DFT results

compound & symmetry & system & method & remark & result & experiment \\
\hline
Cs$_2$SrSnI$_6$ & P2$_1$/c & - & r2SCAN meta-GGA & - & mass per unit volume 4.19 g/cm³; energy relative to competing phases 18 meV per atom; cohesive energy per atom 2.87 eV per atom & - \\
Ba$_2$La$_2$NiAs$_4$ & Fd$\bar{3}$m & - & r2SCAN meta-GGA & - & mass per unit volume 5.39 g/cm³; energy relative to competing phases 136 meV per atom; cohesive energy per atom 4.39 eV per atom; total DOS at the Fermi energy 0.41 per eV per atom & - \\
Fe$_{0.67}$B$_{0.22}$Co$_{0.11}$ amorphous alloy & - & - & r2SCAN meta-GGA & a learned potential made the glass & mass density ρ$_m$ 7.437 g/cm³; mean coordination number ⟨r⟩ 12.16; avg. bond length 2.449 Å; ΔE$_f$ 0.003 eV per atom & - \\
Pb$_3$(AsO$_4$)$_2$ (trilead diarsenate) & P2$_1$/c & - & r2SCAN meta-GGA & - & mass per unit volume 7.46 g/cm³; energy relative to competing phases -62 meV per atom; cohesive energy per atom 4.26 eV per atom & density = 7.8 g/cm³ \\
Bi$_2$FeO$_5$ & P1 & - & r2SCAN+U+rVV10 & - & mass per unit volume 8.62 g/cm³; energy relative to competing phases 48 meV per atom & - \\
zinc blende cadmium sulphide & F$\bar{4}$3m & -1% uniaxial strain along [110] & r2SCAN meta-GGA & - & mass per unit volume 4.725 g/cm³; average nearest-neighbor distance 2.545 Å; shortest bond length from Cd to its first coordination sphere 2.545 Å; longest Cd bond length in the first coordination shell 2.546 Å; ⟨ε$_⊥$⟩ 0.363 % & unstrained CdS (cubic, F-43m): density = 4.83 g/cm³ (298 K) \\
Ru$_{0.75}$Co$_{0.25}$Si & P2$_1$3 & statistically disordered mixed crystal & r2SCAN meta-GGA & - & mass per unit volume 7.90 g/cm³ & - \\
V$_2$MoRu & Fm$\bar{3}$m & - & r2SCAN meta-GGA & - & mass per unit volume 9.02 g/cm³; energy relative to competing phases -25 meV per atom; cohesive energy per atom 5.63 eV per atom; total DOS at the Fermi energy 0.34 per eV per atom & - \\
La2SnSe & I41/amd & - & r2SCAN+rVV10 & - & mass per unit volume 6.18 g/cm³; energy relative to competing phases 11 meV per atom; cohesive energy per atom 5.26 eV per atom; total DOS at the Fermi energy 0.22 per eV per atom & - \\
ThNbGe$_2$ & Pnma & - & r2SCAN+rVV10 & - & mass per unit volume 9.29 g/cm³; energy relative to competing phases 104 meV per atom; cohesive energy per atom 5.93 eV per atom; total DOS at the Fermi energy 0.57 per eV per atom & - \\
Ba$_7$Ca$_2$Mn$_3$Nb$_2$O$_{20}$ & R$\bar{3}$m & - & r2SCAN+U & - & mass per unit volume 5.43 g/cm³; energy relative to competing phases 26 meV per atom & - \\
CdHg4S2Se3 & R3m & - & r2SCAN meta-GGA & - & mass per unit volume 7.216 g/cm³; average nearest-neighbor distance 2.608 Å; lattice constant a 4.292 Å; unit cell dimension c 52.61 Å; average distance from the Hg site to its 4 nearest neighbors 2.637 Å & - \\
Mo4N3 & Imm2 & - & r2SCAN meta-GGA & - & mass per unit volume 9.31 g/cm³; energy relative to competing phases 4 meV per atom; cohesive energy per atom 5.73 eV per atom; total DOS at the Fermi energy 0.41 per eV per atom & - \\
Pt$_{12}$Si$_5$P & P4/mmm & - & r2SCAN meta-GGA & - & mass per unit volume 14.98 g/cm³; energy relative to competing phases 34 meV per atom; cohesive energy per atom 5.94 eV per atom; total DOS at the Fermi energy 0.27 per eV per atom & - \\
amorphous Al61Si39 oxynitride with 28% N & - & - & r2SCAN+rVV10 & a learned potential made the glass & mass density ρ$_m$ 2.993 g/cm³; Young modulus 160.081 GPa; ⟨CN_cation⟩ 4.297; avg. bond length 1.779 Å; ΔE$_f$ -2.520 eV per atom & - \\
Rh3Ni5 & Cmmm & - & r2SCAN meta-GGA & - & mass per unit volume 10.40 g/cm³; average nearest-neighbor distance 2.542 Å; lattice constant a 7.260 Å; lattice parameter b 7.280 Å; unit cell dimension c 3.639 Å; average distance from the Rh site to its 12 nearest neighbors 2.577 Å & - \\